Computed values

* octalithium plumbate (space group R-3): r²SCAN, with polar phonons by Feynman's polaron m_p* (large electron polaron) 1.245 m_e